BaNiTeO6 (P312) by r2SCAN+U shifted to the HSE06 gap => refractive index at 589 nm (across c) 2.33, refractive index at 589 nm (along c) 2.10